Q: What does r2SCAN meta-GGA give for La₃Au₈Sn₃ (space group C2/m)?
A: The occupation n_5s per Sn atom is 1.5, the occupied Sn 5s band centre relative to EF is -7.74 eV, the occupation n_5p per Sn atom is 3.0 and the occupied Sn 5p band centre relative to EF is -3.23 eV.

Task: estimate the r2SCAN meta-GGA result for Ni2Pd2Zn3 (space group R-3m).
Answer: occupation n_3d per Ni atom 9.0, occupied Ni 3d band centre relative to EF -1.32 eV, occupation n_4d per Pd atom 9.6, occupied Pd 4d band centre relative to EF -3.29 eV, occupation n_3d per Zn atom 10 and occupied Zn 3d band centre relative to EF -7.35 eV

Task: estimate the r2SCAN meta-GGA result for LaAuGe (space group P63mc).
Answer: occupation n_4s per Ge atom 1.4, occupied Ge 4s band centre relative to EF -8.77 eV, occupation n_4p per Ge atom 3.2 and occupied Ge 4p band centre relative to EF -2.60 eV

Task: estimate the r2SCAN+rVV10 result for C₂₂H₂₄CuN₄O₄ (space group P1̄).
Answer: occupation n_2p per C atom 2.7, centre of gravity of the occupied C 2p states with respect to the top of the valence band -5.23 eV, occupation n_2p per O atom 4.7 and centre of gravity of the occupied O 2p states with respect to the top of the valence band -3.70 eV

Q: What does r2SCAN meta-GGA give for La₆AmO₁₂ (space group R3̄)?
A: The occupation n_5d per La atom is 1.1, the centre of gravity of the occupied La 5d states with respect to the top of the valence band is -1.97 eV, the occupation n_4f per La atom is 0.2, the centre of gravity of the occupied La 4f states with respect to the top of the valence band is -1.02 eV, the occupation n_6d per Am atom is 1.5 and the centre of gravity of the occupied Am 6d states with respect to the top of the valence band is -3.05 eV.

Q: What does r2SCAN meta-GGA give for Y₃Pd₃Al (space group Cmcm)?
A: The occupation n_4d per Y atom is 1.9, the occupied Y 4d band centre relative to EF is -2.18 eV, the occupation n_4d per Pd atom is 9.3, the occupied Pd 4d band centre relative to EF is -3.61 eV, the occupation n_3p per Al atom is 2.4 and the occupied Al 3p band centre relative to EF is -2.58 eV.

Q: What does r2SCAN meta-GGA give for Y₇Pd₂Te₂ (space group Imm2)?
A: The occupation n_4d per Y atom is 2.0, the occupied Y 4d band centre relative to EF is -1.75 eV, the occupation n_4d per Pd atom is 9.2, the occupied Pd 4d band centre relative to EF is -3.55 eV, the occupation n_5s per Te atom is 1.6 and the occupied Te 5s band centre relative to EF is -12.43 eV.

Q: What does r2SCAN meta-GGA give for Rb₄Pb₉ (space group P2₁/m)?
A: The occupation n_4p per Rb atom is 6.0, the centre of gravity of the occupied Rb 4p states with respect to the top of the valence band is -12.98 eV, the occupation n_6s per Pb atom is 1.7, the centre of gravity of the occupied Pb 6s states with respect to the top of the valence band is -8.23 eV, the occupation n_6p per Pb atom is 2.5 and the centre of gravity of the occupied Pb 6p states with respect to the top of the valence band is -2.07 eV.

Task: estimate the r2SCAN meta-GGA result for α′-Ag3In (space group Pm-3m).
Answer: occupation n_4d per Ag atom 9.8, occupied Ag 4d band centre relative to EF -5.12 eV, occupation n_5s per In atom 1.4, occupied In 5s band centre relative to EF -5.97 eV, occupation n_5p per In atom 2.5 and occupied In 5p band centre relative to EF -3.36 eV

Task: estimate the r2SCAN meta-GGA result for gadolinium orthogallate (GdGaO₃) (space group R3̄c).
Answer: occupation n_4p per Ga atom 0.7, centre of gravity of the occupied Ga 4p states with respect to the top of the valence band -3.56 eV, occupation n_2p per O atom 4.9 and centre of gravity of the occupied O 2p states with respect to the top of the valence band -1.91 eV

Q: What does r2SCAN+rVV10 give for C16H20CaO12P2 (space group P-1)?
A: The occupation n_2p per O atom is 4.9 and the centre of gravity of the occupied O 2p states with respect to the top of the valence band is -3.59 eV.

Q: What does r2SCAN meta-GGA give for ScZr2Ga6 (space group P6/mmm)?
A: The occupation n_3d per Sc atom is 1.9, the occupied Sc 3d band centre relative to EF is -1.78 eV, the occupation n_4d per Zr atom is 3.1, the occupied Zr 4d band centre relative to EF is -2.04 eV, the occupation n_4s per Ga atom is 0.9 and the occupied Ga 4s band centre relative to EF is -7.86 eV.

Task: estimate the r2SCAN meta-GGA result for V2MnFe (space group P4/mmm).
Answer: occupation n_3d per V atom 3.9, occupied V 3d band centre relative to EF -2.15 eV, occupation n_3d per Mn atom 5.8, occupied Mn 3d band centre relative to EF -2.68 eV, occupation n_3d per Fe atom 6.7 and occupied Fe 3d band centre relative to EF -3.24 eV

Task: estimate the r2SCAN meta-GGA result for Ag₆AuSn (space group Pmm2).
Answer: occupation n_4d per Ag atom 9.9, occupied Ag 4d band centre relative to EF -4.95 eV, occupation n_5d per Au atom 9.8, occupied Au 5d band centre relative to EF -4.29 eV, occupation n_5s per Sn atom 1.6 and occupied Sn 5s band centre relative to EF -7.62 eV

Task: estimate the r2SCAN meta-GGA result for TiCoRhCu (space group Pmmm).
Answer: occupation n_3d per Ti atom 2.9, occupied Ti 3d band centre relative to EF -2.78 eV, occupation n_3d per Co atom 7.8, occupied Co 3d band centre relative to EF -2.26 eV, occupation n_4d per Rh atom 8.4 and occupied Rh 4d band centre relative to EF -3.29 eV

Task: estimate the r2SCAN meta-GGA result for NaN3 (space group C2/m).
Answer: occupation n_2p per N atom 3.3 and centre of gravity of the occupied N 2p states with respect to the top of the valence band -4.21 eV